{"compound": "triclinic C₁₅H₁₉ClN₂OS", "space_group": "P-1", "method": "r2SCAN+rVV10", "formation energy per atom [eV/atom]": -0.14}
{"compound": "tetragonal MnPt₁₅Cu₄", "space_group": "P4/mmm", "method": "r2SCAN", "formation energy per atom [eV/atom]": -0.21}
{"compound": "hexagonal Cr₄NiGaC₂", "space_group": "P-6m2", "method": "r2SCAN", "formation energy per atom [eV/atom]": 0.11}
{"compound": "Cr3Am(BO3)4", "space_group": "C2", "method": "r2SCAN+U", "formation energy per atom [eV/atom]": -2.68}